{"compound": "Fe3(PO4)2(OH)2", "space_group": "P21/c", "method": "r2SCAN+U", "mean Bader charge (Fe) [e]": 1.87, "mean Bader charge (H) [e]": 0.63, "mean Bader charge (P) [e]": 3.90, "mean Bader charge (O) [e]": -1.47}
{"compound": "La-Zn-Al compound La₂Zn₅Al₃", "space_group": "P-4m2", "method": "r2SCAN", "bulk modulus [GPa]": 76}
{"compound": "GaBiCaB₂O₇", "space_group": "Cmm2", "method": "r2SCAN", "energy above hull [meV/atom]": 2, "cohesive energy [eV/atom]": 5.71, "density [g/cm³]": 5.70, "formation energy with spin-orbit coupling [eV/atom]": -2.378}
{"compound": "RbNaMg₂As₂ (rubidium sodium magnesium arsenide)", "space_group": "P4mm", "method": "PBEsol+D3(BJ)", "electron effective mass [electron masses]": 0.13}
{"compound": "YCoAl4", "space_group": "Cmcm", "method": "r2SCAN", "resistivity times mean free path along worst axis [×10⁻¹⁶ Ω m²]": 42.9}
{"compound": "PbTiO₃ (lead titanium oxide)", "space_group": "C2/c", "system": "chlorine incorporated on the oxygen sublattice (Cl_O), 8f (0.14, 0.22, 0.85)", "method": "r2SCAN with HSE06 band edges", "unpaired electrons (charge +1)": 0.00, "unpaired electrons (charge 0)": 1, "unpaired electrons (charge -1)": 0.00}
{"compound": "MnP-type zirconium monotelluride", "space_group": "Pnma", "method": "r2SCAN", "states at the Fermi level [per eV per atom]": 0.37}
{"compound": "Sc-Pd-Zn compound Sc₃Pd₄Zn", "space_group": "R-3m", "method": "r2SCAN", "volume [Å³ per atom]": 16.8}
{"compound": "C₂₆H₃₂N₈O₆S₂", "space_group": "P-1", "method": "HSE06", "calculated band gap [eV]": 3.62}
{"compound": "LiCaAs", "space_group": "Pnma", "method": "r2SCAN", "magnetic moment [μB per atom]": 0.00}
{"compound": "Ru-Pt compound Ru₂Pt₃", "space_group": "R-3m", "system": "(10-11) surface plane, 7.0 Å slab", "method": "HSE06", "density of states within about 0.2 eV of the Fermi level [states/eV per atom]": 0.793}
{"compound": "Cu₃V₄S₈ (copper vanadium sulfide)", "space_group": "Cm", "method": "r2SCAN", "reflectance (450 nm) [%]": 30, "reflectance (550 nm) [%]": 36, "reflectance (633 nm) [%]": 35, "reflectance (650 nm) [%]": 34}
{"compound": "AlAcTeO₆", "space_group": "P-31c", "method": "r2SCAN", "electrons per atom (filled shells, Te 5s)": 0.7, "band centre from the valence band top (filled shells, Te 5s) [eV]": -8.61, "electrons per atom (filled shells, Te 5p)": 1.3, "band centre from the valence band top (filled shells, Te 5p) [eV]": -4.78, "electrons per atom (filled shells, O 2p)": 5.0, "band centre from the valence band top (filled shells, O 2p) [eV]": -1.94}
{"compound": "MgBaTe₂O₇", "space_group": "Ama2", "method": "r2SCAN", "distance to the next valence band [eV]": 0.14}
{"compound": "HfSnO4", "space_group": "Pmn21", "system": "temperature: 300, grain: 20, mass of: Sn, mass: 178.5", "method": "Boltzmann equation in r2SCAN, with Sn's mass set to 178.5", "mean lattice thermal conductivity at 300 K by the Boltzmann equation in r2SCAN, with one element's mass changed [W/(m K)]": 26.52, "lattice thermal conductivity in its best direction at 300 K by the Boltzmann equation in r2SCAN, with one element's mass changed [W/(m K)]": 36.61, "lattice thermal conductivity in its worst direction at 300 K by the Boltzmann equation in r2SCAN, with one element's mass changed [W/(m K)]": 20.84, "ratio of the best direction's lattice thermal conductivity to the worst's at 300 K by the Boltzmann equation in r2SCAN, with one element's mass changed": 1.76, "mean lattice thermal conductivity with one isotope of each element at 300 K by the Boltzmann equation in r2SCAN, with one element's mass changed [W/(m K)]": 27.27, "mean width of the phonons, as a share of their frequency, at 300 K by the Boltzmann equation in r2SCAN, with one element's mass changed [%]": 1.08}
{"compound": "Ti16Ni31Pt16", "space_group": "Pm", "system": "no spin", "method": "r2SCAN", "volume [Å³ per atom]": 12.8}
{"compound": "interfacial tellurium impurity on silicon lattice sites, Sc₃Si₅(11-20) on Si(001)", "system": "1.12·10¹⁴ at./cm²", "method": "r2SCAN", "remark": "a lone dopant may differ; an idealized interface; this method failed its lab check", "energy relative to the main interface site (in place of Si, in the interior of Si) [eV]": 2.54, "energy relative to the main interface site (in place of Si, in the seventh atomic layer of Si) [eV]": 2.39, "energy relative to the main interface site (in place of Si, in the third atomic layer of Si) [eV]": 2.46, "energy relative to the main interface site (in place of Si, in the first atomic layer of Si) [eV]": 0.94, "energy relative to the main interface site (in place of Si, in the interface) [eV]": 0.45, "energy relative to the main interface site (in place of Si, in the first atomic layer of Sc3Si5) [eV]": 0.43}
{"compound": "Cd₂Li₂BrCl₅", "space_group": "P1", "method": "HSE06", "lowest optical phonon at the zone centre (negative if imaginary) [cm⁻¹]": 58.73}
{"compound": "Cs2Rb2HgP2", "space_group": "R-3m", "method": "r2SCAN + spin-orbit coupling", "valence spin splitting [meV]": 0.00, "valence spin splitting coefficient α [eV Å]": 0.00, "conduction spin splitting [meV]": 0.00, "conduction spin splitting coefficient α [eV Å]": 0.00}
{"compound": "Ti-Nb-Ru compound TiNb₂Ru₃", "space_group": "P-3m1", "system": "(11-20) surface plane, 4.4 Å slab", "method": "HSE12", "density of states within about 0.2 eV of the Fermi level [states/eV per atom]": 0.560}
{"compound": "Bi₂YO₄Cl", "space_group": "P4/mmm", "method": "DD-r2SCANH with spin-orbit coupling", "excess of the least direct gap over the band gap by DD-r2SCANH [eV]": 0.37}
{"compound": "Hf₂N₂Se", "space_group": "P6₃/mmc", "method": "r2SCAN", "electron effective mass [electron masses]": 0.42}
{"compound": "AuAlTe (gold aluminum telluride)", "space_group": "C2/m", "method": "HSE06", "calculated layer band gap [eV]": 0.91}
{"compound": "CaAuGa", "space_group": "Pnma", "system": "(101) surface, ending in Ca2Au over Ga", "method": "r2SCAN", "outer atoms move out from slab middle (Ca) [Å]": 0.00, "outer atoms move out from slab middle (Au) [Å]": -0.30}
{"compound": "Ba-Rh-Ag compound Ba₈Rh₃Ag₂", "space_group": "C2/m", "method": "r2SCAN", "electrons outside the atoms per formula unit": 0.11}
{"compound": "Ti₃PoCl₇", "space_group": "P3m1", "method": "r2SCAN+U+rVV10", "mean Bader charge (Ti) [e]": 1.78, "mean Bader charge (Po) [e]": -0.58, "mean Bader charge (Cl) [e]": -0.68}
{"compound": "Ba₃PtAl₁₀O₂₀ (barium platinum aluminum oxide)", "space_group": "C2/m", "system": "free carriers (electrons)", "method": "r2SCAN + spin-orbit coupling", "remark": "The electrons are so heavy that they may hop rather than move in bands, which the calculation assumes", "Seebeck coefficient at 600 K (doping 1e+18 per cm³) [μV/K]": -754, "Seebeck coefficient at 600 K (doping 1e+19 per cm³) [μV/K]": -556, "Seebeck coefficient at 600 K (doping 1e+20 per cm³) [μV/K]": -357, "Seebeck coefficient at 600 K (doping 1e+21 per cm³) [μV/K]": -150}
{"compound": "R-3m MgCN2(01-12) on Pnma CaH2(100)", "method": "r2SCAN+rVV10", "work of separation [J/m²]": 0.882, "shortest distance across [Å]": 1.92, "interface dipole [eV]": -0.331}
{"compound": "Fe-Rh-Pt compound Fe₂Rh₅Pt₅", "space_group": "C2/m", "method": "r2SCAN", "sizes of spin moments (with spin-orbit coupling, Fe) [μB]": 3.44}
{"compound": "Sc-Co-Cu compound Sc₄Co₃Cu", "space_group": "P4/mmm", "method": "r2SCAN", "magnetisation [T]": 0.12, "spin polarisation at Fermi level [%]": 18}
{"compound": "LiAg2F4", "space_group": "Fddd", "method": "r2SCAN", "Curie temperature [K]": 53, "mean field temperature [K]": 152, "Curie Weiss temperature [K]": 152, "magnon bandwidth [meV]": 376}
{"compound": "LaCmO₂Br₂", "space_group": "P4mm", "method": "r2SCAN+rVV10", "formation energy [eV per atom]": -3.20}